Computed values

Within r²SCAN, trigonal CoFe<sub>2</sub> in P-3m1 is found to have a unit cell volume (Z = 3) of 103.2 Å³.

Cs2SnBr6 in Fm-3m was studied in DFT-LDA, where its unit cell volume (36 atoms) equals 1117 Å³.

Within GGA-PBE, cubic Ni<sub>4</sub>FeYC<sub>8</sub> in F-43m is found to have a unit cell volume of 586.0 Å³, a number of formula units Z of 4 and a volume per atom of 10.46 Å³.

hexagonal In<sub>3</sub>PtSc<sub>8</sub> in P6<sub>3</sub>mc was studied in r²SCAN, where its conventional cell volume equals 539.5 Å³ and its number of atoms in the cell equals 24.

hollandite TiO2 in I4/m was studied in r²SCAN, where its volume of the unit cell (24 atoms) equals 307.7 Å³ and its volume per atom equals 12.82 Å³.

Within r²SCANh, orthorhombic Sn<sub>4</sub>LuSr<sub>23</sub>O<sub>32</sub> in Cmmm is found to have a unit cell volume of 2057 Å³ and a number of formula units Z of 2.

Within r²SCAN, orthorhombic GdLa<sub>3</sub>O<sub>4</sub>Cl<sub>4</sub> in Pmm2 is found to have a unit cell volume of 229.3 Å³, a number of formula units Z of 1 and a volume per atom of 19.11 Å³.

tetragonal Sn<sub>2</sub>GaAu<sub>3</sub> in I4/mmm was studied in r²SCAN, where its volume of the unit cell equals 262.7 Å³ and its number of atoms in the cell equals 12.

monoclinic SrN<sub>3</sub>Cl in P2<sub>1</sub>/m was studied in PBEsol+D3(BJ), where its unit cell volume (10 atoms) equals 159.6 Å³ and its volume per atom equals 15.96 Å³.

orthorhombic GaIr<sub>2</sub>YCa in Imm2 was studied in PET-OMAD-S (machine-learned potential), where its unit cell volume equals 197.1 Å³ and its number of formula units Z equals 2.

Within PET-MAD-S 1.6 (machine-learned potential), monoclinic Zn<sub>3</sub>MgO<sub>4</sub> in Cm is found to have a volume of the conventional unit cell of 188.9 Å³ and a number of atoms in the cell of 16.

Within GGA-PBEsol, KAs4O6I in P6/mmm is found to have a unit cell volume of 221.8 Å³ and a number of atoms in the cell of 12.

SrNbNO2 in I4/mcm was studied in vdW-DF3-opt2, where its unit cell volume (Z = 4) equals 259.6 Å³.

SnTi3O8 in P3m1 was studied in DFT-LDA, where its cell volume equals 298.6 Å³, its number of atoms in the cell equals 12 and its volume per atom equals 24.88 Å³.

Within r²SCAN, orthorhombic GaScMnS<sub>4</sub> in Pnma is found to have a conventional cell volume (28 atoms) of 577.4 Å³.

rhombohedral RhN<sub>3</sub>O<sub>9</sub> in R-3c was studied in HSE, where its unit-cell volume (hexagonal axes) equals 1193 Å³ and its number of formula units Z equals 6.

orthorhombic Zn<sub>3</sub>Rb<sub>2</sub>GeAs<sub>4</sub> in C222 was studied in r²SCAN, where its unit cell volume (Z = 2) equals 497.6 Å³ and its volume per atom equals 24.88 Å³.

Within PET-OMAD-S (machine-learned potential), Sr2Mg2ZnHg3Si4 in Pm is found to have a unit cell volume of 256.7 Å³ and a number of formula units Z of 1.

rhombohedral Hg<sub>4</sub>Cd<sub>3</sub>Se<sub>2</sub>Te<sub>5</sub> in R3m was studied in GGA-PBEsol, where its unit cell volume (hexagonal axes, Z = 3) equals 1373 Å³.

Within GGA-PBEsol, tetragonal RhZnLaGe<sub>2</sub> in I-4m2 is found to have a cell volume of 184.4 Å³ and a number of formula units Z of 2.

monoclinic AlCrB in P2/m was studied in PET-OMat-S (machine-learned potential), where its unit cell volume equals 69.98 Å³ and its number of atoms in the cell equals 6.

orthorhombic BiSc<sub>4</sub>Se<sub>3</sub> in Fmmm was studied in GGA-PBEsol, where its unit cell volume (32 atoms) equals 685.1 Å³.

CsRb4I5 in Immm was studied in PET-OMat-S (machine-learned potential), where its unit cell volume equals 1085 Å³ and its number of atoms in the cell equals 20.

Within PET-MAD-S 1.6 (machine-learned potential), rhombohedral In<sub>3</sub>GaO<sub>6</sub> in R3 is found to have a cell volume V (hexagonal axes) of 356.4 Å³, a number of formula units Z of 3 and a volume per atom of 11.88 Å³.